Simulation summary

Ti10FeSb5 (I422) by DFT-r2SCAN -> cell volume per atom 18 Å^3/atom